r2SCAN+U predicts that La4Co3FeO12 (space group #2) has an energy above the ground-state hull of 0.0 meV per atom and a calculated density of 7.06 g/cm^3.
DFT-r2SCAN gives Rb2Ca(CO3)2 (space group R-3m) an energy above the ground-state hull of 0.0 meV per atom, a cohesive energy Ec of 5.42 eV per atom and a calculated density of 3.41 g/cm^3.
r2SCAN+rVV10 gives BaSrOTe (space group #63) an energy above the ground-state hull of 96 meV per atom, a cohesive energy Ec of 4.86 eV per atom, a calculated density of 5.04 g/cm^3 and a DFT+SOC formation energy of -2.479 eV per atom.
r2SCAN+U predicts that cupric selenite (space group #14) has an energy above the ground-state hull of 0.0 meV per atom and a calculated density of 4.69 g/cm^3.
r2SCAN+U predicts that V9O22 (space group #4) has an energy above the ground-state hull of 80 meV per atom and a calculated density of 3.58 g/cm^3.
r2SCAN+rVV10 gives K2CeBiSe4 (space group #10) an energy above the ground-state hull of 1 meV per atom, a cohesive energy Ec of 3.92 eV per atom and a calculated density of 5.05 g/cm^3.
r2SCAN+rVV10 gives C17H19Co (space group #4) an energy above the ground-state hull of 171 meV per atom, a cohesive energy Ec of 4.87 eV per atom and a calculated density of 1.46 g/cm^3.
DFT-r2SCAN predicts that RaGeTeO6 (space group #188) has an energy above the ground-state hull of 0.0 meV per atom, a cohesive energy Ec of 4.67 eV per atom, a calculated density of 6.33 g/cm^3 and a DFT+SOC formation energy of -1.919 eV per atom.
DFT-r2SCAN predicts that LaAgF4 (space group #123) has an energy above the ground-state hull of 58 meV per atom, a cohesive energy Ec of 5.05 eV per atom and a calculated density of 5.61 g/cm^3.
r2SCAN+U gives FeSe2O5 (space group #60) an energy above the ground-state hull of 32 meV per atom and a calculated density of 4.39 g/cm^3.
DFT-r2SCAN predicts that TlAc(SeO3)2 (space group #148) has an energy above the ground-state hull of 77 meV per atom, a cohesive energy Ec of 4.43 eV per atom, a calculated density of 5.91 g/cm^3 and a DFT+SOC formation energy of -1.634 eV per atom.
r2SCAN+rVV10 predicts that RbLiPaBr6 (space group #163) has an energy above the ground-state hull of 28 meV per atom, a cohesive energy Ec of 3.80 eV per atom, a calculated density of 4.08 g/cm^3 and a DFT+SOC formation energy of -1.776 eV per atom.
r2SCAN+U gives Ba2CuMn(P2O7)2 (space group P1) an energy above the ground-state hull of 5 meV per atom and a calculated density of 4.25 g/cm^3.
r2SCAN+rVV10 gives TlAgInBr5 (space group C2/c) an energy above the ground-state hull of 51 meV per atom, a cohesive energy Ec of 2.76 eV per atom, a calculated density of 5.15 g/cm^3 and a DFT+SOC formation energy of -0.783 eV per atom.
r2SCAN+rVV10 predicts that C8H24Cl6N2Re (space group Fm-3m) has an energy above the ground-state hull of 100 meV per atom, a cohesive energy Ec of 3.86 eV per atom, a calculated density of 1.71 g/cm^3 and a DFT+SOC formation energy of -0.361 eV per atom.
r2SCAN+rVV10 predicts that Rb4At3Br (space group #65) has an energy above the ground-state hull of 14 meV per atom, a calculated density of 4.45 g/cm^3 and a DFT+SOC formation energy of -1.533 eV per atom.
r2SCAN+U gives CrV3(PO4)6 (space group #146) an energy above the ground-state hull of 36 meV per atom and a calculated density of 3.01 g/cm^3.
r2SCAN+rVV10 gives Na2ErSbTe4 (space group P2/m) (remark: 4f levels left out) an energy above the ground-state hull of 4 meV per atom, a calculated density of 5.68 g/cm^3 and a DFT+SOC formation energy of -1.024 eV per atom.
DFT-r2SCAN predicts that Sn3W(PO4)6 (space group #146) has an energy above the ground-state hull of 5 meV per atom, a cohesive energy Ec of 5.37 eV per atom, a calculated density of 3.93 g/cm^3 and a DFT+SOC formation energy of -2.238 eV per atom.
r2SCAN+U gives Ca5Y7Al16Cr2Si2O48 (space group #1) an energy above the ground-state hull of 32 meV per atom and a calculated density of 4.18 g/cm^3.
r2SCAN+rVV10 predicts that K3Sn5Cl3F10 (space group #63) has an energy above the ground-state hull of 0.0 meV per atom, a cohesive energy Ec of 3.99 eV per atom, a calculated density of 4.07 g/cm^3 and a DFT+SOC formation energy of -2.418 eV per atom.
r2SCAN+rVV10 gives C6H9GdO9 (space group #4) an energy above the ground-state hull of 134 meV per atom, a cohesive energy Ec of 5.01 eV per atom and a calculated density of 2.70 g/cm^3.
DFT-r2SCAN predicts that AgCuSbO4 (space group #74) has an energy above the ground-state hull of 59 meV per atom, a cohesive energy Ec of 3.94 eV per atom, a calculated density of 6.61 g/cm^3 and a DFT+SOC formation energy of -0.976 eV per atom.
DFT-r2SCAN predicts that Na2CrO4·4H2O (space group #14) has an energy above the ground-state hull of 0.0 meV per atom, a cohesive energy Ec of 3.90 eV per atom and a calculated density of 1.96 g/cm^3. Measurements on it find a density of 1.9 g/cm³ (monoclinic).
r2SCAN+rVV10 gives C34H20 (space group #5) an energy above the ground-state hull of 336 meV per atom, a cohesive energy Ec of 5.50 eV per atom and a calculated density of 1.22 g/cm^3.
r2SCAN+rVV10 predicts that C7H7IO2 (space group #4) has an energy above the ground-state hull of 245 meV per atom, a cohesive energy Ec of 4.75 eV per atom, a calculated density of 2.28 g/cm^3 and a DFT+SOC formation energy of -0.196 eV per atom.
r2SCAN+rVV10 predicts that Rb3Mg2NpS6 (space group #12) has an energy above the ground-state hull of 53 meV per atom, a cohesive energy Ec of 4.03 eV per atom, a calculated density of 4.09 g/cm^3 and a DFT+SOC formation energy of -1.576 eV per atom.
r2SCAN+rVV10 predicts that RbCeGeS4 (space group #11) has an energy above the ground-state hull of 0.0 meV per atom, a cohesive energy Ec of 4.56 eV per atom and a calculated density of 3.79 g/cm^3.
r2SCAN+rVV10 predicts that Na2Pd(OH)6 (space group P-3) has an energy above the ground-state hull of 0.0 meV per atom, a cohesive energy Ec of 3.71 eV per atom and a calculated density of 3.26 g/cm^3. Experiment gives Na2Pd(OH)6 (P-31m) a density of 3.07 g/cm³ (single crystal, X-ray density).
DFT-r2SCAN gives LaScGeO5 (space group #15) an energy above the ground-state hull of 9 meV per atom, a cohesive energy Ec of 6.38 eV per atom and a calculated density of 5.17 g/cm^3.
r2SCAN+U gives Na2Tl3PuO6 (space group #12) an energy above the ground-state hull of 108 meV per atom and a calculated density of 8.36 g/cm^3.
r2SCAN+rVV10 predicts that Cs3NpPu2Se6 (space group #12) has an energy above the ground-state hull of 4 meV per atom, a cohesive energy Ec of 4.39 eV per atom, a calculated density of 6.53 g/cm^3 and a DFT+SOC formation energy of -1.788 eV per atom.